At the r2SCAN meta-GGA level, Ga3Pd [Cmcm] shows a bulk elastic modulus of 100 GPa.
According to r2SCAN meta-GGA, CsGa7 [R-3m] has a volumetric mass density of 5.60 g cm⁻³, an energy relative to competing phases of -45 meV atom⁻¹, an E_coh of 2.73 eV atom⁻¹ and a density of states at the Fermi level of 0.20 per eV per atom.
According to r2SCAN+U, VSrBaF6 [P-31c] has a K/G of 3.23, a compressional wave velocity of 4.34 km s⁻¹, a transverse elastic wave velocity vt of 2.03 km s⁻¹, an average acoustic velocity of 2.29 km s⁻¹, a characteristic Debye temperature Θ of 258 K and a minimal lattice thermal conductivity (k_min) of 0.67 W/(m·K).
According to derived from AMSET without the carriers' screening of phonons (r2SCAN's bands fitted to HSE06's, with spin-orbit coupling), and from the phonons' Boltzmann equation (r2SCAN+rVV10), SnZrTe4 [Cmc21] has a ZT_max (p-type, T = 900 K, κph scaled from 300 K) of 0.7.